DFT-r2SCAN run on CaCoZn11 (C2/m) finished: magnitude of CQ(Co) = 7.34 MHz, highest Co NQR frequency = 1.47 MHz
DFT-r2SCAN run on NaCaB5O9 (P21/c, #14) finished: stiffness coefficient c11 = 191 GPa, stiffness coefficient c12 = 36.6 GPa, stiffness coefficient c13 = 31.2 GPa, stiffness coefficient c22 = 107 GPa, stiffness coefficient c23 = 38.4 GPa, stiffness coefficient c33 = 67.0 GPa
r2SCAN+rVV10 run on CdMnGa4S8 (P-4, #81) finished: largest atom-resolved magnetic moment = 4.21 Bohr magnetons, magnetic polarization J = 0.00 T, magnetic energy difference ΔE = E_other − EFM (lowest-energy other order) = -5 meV per magnetic atom
r2SCAN+rVV10 run on Tl3GdP2S8 (P21, #4) finished: energy above the convex hull = 0.0 meV per atom, atomisation energy per atom = 3.91 eV/atom, theoretical density = 5.16 g/cm³, spin-orbit-corrected formation energy per atom = -0.803 eV/atom
DFT-r2SCAN run on Y3Pd20P6 (Fm-3m, #225) finished: modulus of rigidity = 38.6 GPa, elastic modulus (E) = 107 GPa, Poisson ratio = 0.39, theoretical density = 9.47 g/cm³, B = 165 GPa, universal elastic anisotropy (AU) = 0.30
DFT-r2SCAN run on Hf2AgZn (P4mm, #99) finished: 450 nm reflectance = 59 %, 550 nm reflectance = 56 %, 633 nm reflectance = 53 %, 650 nm reflectance = 53 %
DFT-HSE06 run on IrPt2Ag (R-3m, #166) finished: theoretical E_gap = 0.00 eV
DFT-r2SCAN run on MgPt4 (Imma, #74) finished: real part of the dielectric constant at a wavelength of 633 nm = -15, optical dielectric constant (imaginary part, 633 nm) = 26
DFT-r2SCAN run on Rb5YbO4 (Pmmn, #59) finished: energy above the convex hull = 6 meV per atom, atomisation energy per atom = 3.43 eV/atom, theoretical density = 4.48 g/cm³, spin-orbit-corrected formation energy per atom = -1.728 eV/atom
DFT-r2SCAN run on CuAuGa2O4 (P-6m2, #187), at 600 kelvin finished: intragranular κ_lat along the a axis (grain size 100 nm) = 6.0 W/m-K, b-axis κph within one 100 nm crystallite = 6.0 W/m-K, phonon thermal conductivity in the c direction inside one 100 nm grain = 5.0 W/m-K
r2SCAN + spin-orbit coupling run on 1T-TiS2, electron transport (remark: The undoped crystal's own electrons and holes change the coefficient by 10 μV/K or more up to 10¹⁹ per cm³ at 300 K, up to 10²⁰ at 600 K and up to 10²¹ at 900 K, and the second set's often at heavier doping and lower temperature too. Those values, of which some even have their sign reversed, hang on the gap, and on giving electrons and holes the same relaxation time. r2SCAN usually makes a gap too narrow. HSE06 gives these bands a gap of 0.57 eV) finished: Seebeck coefficient S at T = 900 K and doping concentration 1e+18 cm⁻³ = 54 μV/K, Seebeck coefficient S at T = 900 K and doping concentration 1e+19 cm⁻³ = 45 μV/K, Seebeck coefficient S at T = 900 K and doping concentration 1e+20 cm⁻³ = -45 μV/K, Seebeck coefficient S at T = 900 K and doping concentration 1e+21 cm⁻³ = -165 μV/K
r2SCAN+rVV10 run on NaLiTeCl6 (P-31c) finished: tellurium electric field gradient (EFG) asymmetry parameter = 0.00, Vzz(Cl) = 16.5 ×10²¹ V/m², chlorine electric field gradient (EFG) asymmetry parameter = 0.28, magnitude of CQ(Cl) = 32.6 MHz, highest Cl NQR frequency = 16.5 MHz
r2SCAN+DMFT at 600 K with no U on the anions and a fixed double counting run on Mn2HS (Cmcm), double counting: fixed, bands: r2scan, kelvin: 600, wavelength: 5000 finished: PM-phase bandgap Eg in the DMFT calculation of optical spectra = 0.0 eV, R(5000 nm) from DMFT = 69 %, absorption coefficient at a wavelength of 5000 nm from dynamical mean-field theory = 14.6 per μm, optical spectral weight ratio SW_DMFT/SW_band (0.5 eV cutoff) = 42 %, DMFT solar absorptance of a flat surface = 57 %, DMFT luminous transmittance of a 10 nm thick metallic film = 46 %
r2SCAN+rVV10 run on Fr2PoCl6 (Fm-3m, #225) finished: energy above the convex hull = 0.0 meV per atom, theoretical density = 4.87 g/cm³, spin-orbit-corrected formation energy per atom = -1.612 eV/atom
r2SCAN with HSE06 band edges run on RbNa2BO3 (Pmmn, #59), Si substitutional on B (Si(B)), optimal growth conditions for forming the defect finished: charge-state +1 formation energy (EF at the VB maximum) = -0.61 eV, charge-state 0 formation energy (EF at the VB maximum) = 1.83 eV, charge-state -1 formation energy (EF at the VB maximum) = 5.82 eV
DFT-r2SCAN run on LiGe (P4/mmm), (110) surface finished: work function = 3.78 eV